r2SCAN+rVV10 run on Ag₂InTe₃ in Cc, No. 9 finished: EF-referenced center of mass of the occupied Te 5s partial DOS = -11.06 eV, n(Te 5p) per atom summed over filled states = 4.5, EF-referenced center of mass of the occupied Te 5p partial DOS = -2.42 eV
r²SCAN run on Dy2Rh3Si5 in C2/c finished: elastic stiffness constant C11 = 247 GPa, elastic stiffness constant C12 = 143 GPa, elastic stiffness constant C13 = 104 GPa, elastic stiffness constant C22 = 252 GPa, elastic stiffness constant C23 = 107 GPa, elastic stiffness constant C33 = 238 GPa
r2SCAN+rVV10 with HSE06 band edges run on cubic Li₂Se(111)/hexagonal CdSe(10-10) heterostructure finished: valence band step from CdSe to Li₂Se = -0.333 eV, conduction band step from CdSe to Li₂Se = 1.89 eV
r2SCAN+rVV10 with HSE06 band edges run on KCuS in Pnma, No. 62, Zn_Cu center, in the growth that favours it most finished: midgap formation energy = 1.77 eV
r²SCAN run on TiTa₂NbB₄ in Pmm2, No. 25 finished: color coordinate L* = 75, redness (a*) = 2, b* coordinate in CIELAB colour space = 5, chroma (C*ab) = 5
r2SCAN+U run on perovskite SmTiO₃, at 300 K finished: κL ∥ a (within one 100 nm grain) = 4.0 W/m-K, κL along b in a single 100 nm grain = 4.5 W/m-K, lattice contribution to the thermal conductivity along c within one grain of size 100 nm = 3.9 W/m-K
r²SCAN run on Ba₂ScPt₄Sn₃ in P-4m2, No. 115 finished: optical absorption per unit volume of a small spherical particle in water between 400 and 700 nm = 22 μm²/μm³, optical absorption per unit volume of a small spherical particle in water between 700 and 1350 nm = 7.6 μm²/μm³
r²SCAN run on MgPtZn₃ in P2₁/m, No. 11 finished: volume per atom = 16 Å^3/atom
r²SCAN run on ordered Mg₇Sn₀.₅Si₀.₅ in P-6m2, No. 187 finished: ρλ figure of merit along the worst transport axis = 15.6 ×10⁻¹⁶ Ω m²
r²SCAN run on ordered Hf₀.₅Ti₀.₅Ru in P4/mmm, No. 123 finished: heat of formation = -0.8 eV per atom
r²SCAN run on Ba₃GaN₃(10-12) in P6₃/m, No. 176 finished: surface formation energy = 0.5 J m-2
r2SCAN+rVV10 run on Ba₈RhAu₂ in C2/m, No. 12 finished: n(Ba 5p) per atom summed over filled states = 6.0, EF-referenced center of mass of the occupied Ba 5p partial DOS = -14.43 eV, n(Rh 4d) per atom summed over filled states = 9.1, EF-referenced center of mass of the occupied Rh 4d partial DOS = -1.92 eV, n(Au 5d) per atom summed over filled states = 9.8, EF-referenced center of mass of the occupied Au 5d partial DOS = -4.90 eV
r2SCAN with hybrid band edges run on amorphous Tm2O3 on Si (remark: a learned potential made the glass; this method failed its lab check; 4f levels left out) finished: valence band discontinuity (hole barrier) = 2.613 eV
r2SCAN+U+rVV10 run on CdI2-type VI₂(0001) in P-3m1, No. 164, I-terminated, with V beneath finished: surface formation energy = 0.1 J m-2
r2SCAN with spin–orbit coupling run on K₃NiH₅ in P4/mbm, No. 127 finished: Eg (r2SCAN+SOC) = 2.35 eV
r²SCAN run on BaCu₂CrS₄ in I222, No. 23 (remark: has imaginary modes; without LO-TO splitting) finished: maximum zone-center phonon frequency (no LO-TO splitting) = 404 cm-1